DFT results

tetragonal Nb14MoSn intermetallic in P4/mmm by r²SCAN -> unit cell volume 289.3 Å³, number of formula units Z 1, volume per atom 18.08 Å³
orthorhombic La3Pd2Zn2Si4 (lanthanum palladium zinc silicide) in Immm by r²SCAN -> unit cell volume (Z = 2) 453.6 Å³
trigonal Sc5InN6 (scandium indium nitride) in P-3m1 by LDA -> unit cell volume 133.0 Å³, number of formula units Z 1
monoclinic Na2MgMn4Cl13 (sodium magnesium manganese chloride) in C2/m by r²SCAN+U -> cell volume V 951.6 Å³, number of formula units Z 2
cubic Ta3TiMn8W4 intermetallic in Pm-3m by r²SCAN -> cell volume 216.4 Å³, number of atoms in the cell 16
hexagonal TiCrNi2C2 (titanium chromium nickel carbide) in P-62m by PBE -> unit cell volume (18 atoms) 168.7 Å³
monoclinic AgTcO(AsO4) in C2/c by r²SCAN -> volume of the unit cell (Z = 4) 404.2 Å³, volume per atom 12.63 Å³
Zn4SnSiGe2N8 in P1 by PBE+D3(BJ) -> cell volume V 188.1 Å³, number of atoms in the cell 16
SbP2O6F in C2/c by r²SCAN -> volume of the conventional unit cell 614.8 Å³, number of atoms in the cell 40
tetragonal BiLiOS in P4/nmm by PBE+D3(BJ) -> unit-cell volume (Z = 2) 128.0 Å³
cubic Mg3ZnO (magnesium zinc oxide) in Pm-3m by SevenNet-0 (machine-learned potential) -> unit cell volume (Z = 1) 76.09 Å³
rhombohedral LaCuPdIn intermetallic in R3m by PBEsol -> unit cell volume (hexagonal axes, 12 atoms) 252.6 Å³
rhombohedral Cd6Cu intermetallic in R-3 by r²SCAN -> unit cell volume (hexagonal axes, Z = 3) 432.3 Å³
Be2MgCdSe4 in I-4 by mBEEF -> unit cell volume 347.5 Å³, number of formula units Z 2
Sn2ZrTiO6 in P4mm by rSCAN -> volume of the conventional unit cell (10 atoms) 136.5 Å³, volume per atom 13.65 Å³
monoclinic CaNi2GaO6 (calcium nickel gallium oxide) in C2/m by r²SCAN+rVV10 -> volume of the conventional unit cell 230.4 Å³, number of atoms in the cell 20, volume per atom 11.52 Å³
orthorhombic KNbSe3 (potassium niobium selenide) in Amm2 by LDA -> unit cell volume (10 atoms) 254.2 Å³
monoclinic Mn9Zn3O16 (manganese zinc oxide) in C2 by PBE+U -> conventional cell volume 640.1 Å³, number of atoms in the cell 56
ZnTiO3 in Pnma by PBEsol -> conventional cell volume (20 atoms) 196.9 Å³
PI3 in P63 by SevenNet-l3i5+D3(BJ) (machine-learned potential) -> volume of the conventional unit cell 303.7 Å³, number of formula units Z 2
cubic MnCuAuAl intermetallic in F-43m by r²SCAN -> unit-cell volume 233.8 Å³, number of atoms in the cell 16
Cu2NiSiO5 in C2/m by r²SCANh -> conventional cell volume 401.4 Å³, number of atoms in the cell 36
tetragonal CoCuBe2 intermetallic in P4/mmm by r²SCAN -> unit cell volume (4 atoms) 36.28 Å³, volume per atom 9.070 Å³
orthorhombic Y2Mg2Cu intermetallic in Ibam by r²SCAN -> unit cell volume 483.6 Å³, number of formula units Z 4, volume per atom 24.18 Å³